CdGa4P4Se in Cm, #8 / PBEsol (remark: doubtful: it relaxed to a cell whose proportions differ from the given one's by over 8%) / unit cell volume: 428.3 Å³ / number of formula units Z: 2 / volume per atom: 21.41 Å³
LaZrCo10 in Pmmm, #47 / r2SCAN / unit cell volume (12 atoms): 165.6 Å³
Ca2LaBiO6 in R-3, #148 / TM / unit cell volume (hexagonal axes, Z = 3): 464.8 Å³
Fe6NiRh in I4/mmm, #139 / r2SCAN / unit cell volume: 194.7 Å³ / number of atoms in the cell: 16
perovskite sodium trifluoromanganate / r2SCAN / unit cell volume: 250.2 Å³ / number of formula units Z: 4 / volume per atom: 12.51 Å³
sodium monoxide in P-62m, #189 / r2SCAN / unit cell volume: 114.4 Å³ / number of atoms in the cell: 9 / volume per atom: 12.71 Å³
ordered Sn0.125Ge0.875 in P3m1, #156 / RPBE / unit cell volume: 209.1 Å³ / number of atoms in the cell: 8
zirconium oxide sulfide in P63mc, #186 / PBE / unit cell volume: 116.6 Å³ / number of atoms in the cell: 6
Ag2TeI6 in R-3, #148 / HSE06+D3 / unit cell volume (hexagonal axes): 991.2 Å³ / number of formula units Z: 3 / volume per atom: 36.71 Å³
xenon(II) fluoride in I4/mmm, #139 / SevenNet-0+D3(BJ) (machine-learned potential) / unit cell volume: 135.2 Å³ / number of atoms in the cell: 6 / volume per atom: 22.53 Å³
RuNi3Sn4 in R3 / LDA / unit cell volume (hexagonal axes): 374.9 Å³ / number of atoms in the cell: 24
TaVO5 in C2/m / PBE / unit cell volume (Z = 4): 459.2 Å³
AuCuInGaTe4 in I-4, #82 / PBEsol / unit cell volume: 472.1 Å³ / number of formula units Z: 2
Na4CoO4 in P-1, #2 / r2SCAN / unit cell volume (18 atoms): 242.5 Å³ / volume per atom: 13.47 Å³
CaS2 in I4/mcm / LDA / unit cell volume: 233.9 Å³ / number of formula units Z: 4
Mo9P in Amm2 / PBE / unit cell volume: 311.6 Å³ / number of atoms in the cell: 20
cadmium selenochromite spinel / BEEF-vdW / unit cell volume: 1316 Å³ / number of atoms in the cell: 56
Ra4OF6 in P42/nmc / r2SCAN / unit cell volume (Z = 2): 520.7 Å³ / volume per atom: 23.67 Å³
rock-salt scandium monoarsenide / PBEsol / unit cell volume: 158.4 Å³ / number of atoms in the cell: 8
WAgCu in I4mm, #107 / PBEsol / unit cell volume (6 atoms): 86.78 Å³ / volume per atom: 14.46 Å³
YMg2Ga in Cmcm / r2SCAN / unit cell volume: 363.2 Å³ / number of atoms in the cell: 16
ZrTi6Mo2 in P-3m1, #164 / r2SCAN / unit cell volume (9 atoms): 156.2 Å³
BaHgAsF in P4/nmm, #129 / SevenNet-l3i5+D3(BJ) (machine-learned potential) / unit cell volume: 183.8 Å³ / number of formula units Z: 2
In2S2BrI in Cm / rVV10 / unit cell volume: 369.8 Å³ / number of formula units Z: 2
AgAlTe2 in I-42d / r2SCAN+rVV10 / unit cell volume: 483.8 Å³ / number of formula units Z: 4
K2TaNbO6 in P4/mmm, #123 / MACE-MPA-0 (machine-learned potential) / unit cell volume: 132.2 Å³ / number of formula units Z: 1
Ga4B3P7 in Cm / PBE / unit cell volume (28 atoms): 461.1 Å³
BaSr2Pd in Cmcm / r2SCAN / unit cell volume: 670.5 Å³ / number of atoms in the cell: 16 / volume per atom: 41.90 Å³
Sc2Co3Ir3B4 in Cmmm, #65 / r2SCAN / unit cell volume: 278.3 Å³ / number of formula units Z: 2 / volume per atom: 11.60 Å³
V3C2 in Cmcm, #63 / PBEsol / unit cell volume: 191.9 Å³ / number of formula units Z: 4 / volume per atom: 9.596 Å³
CaCuMgSi2 in I-4m2, #119 / TPSS / unit cell volume: 185.0 Å³ / number of atoms in the cell: 10 / volume per atom: 18.50 Å³
alpha-PbO2-type tin(IV) oxide / rigid-ion Morse (force field) / unit cell volume: 142.2 Å³ / number of formula units Z: 4 / volume per atom: 11.85 Å³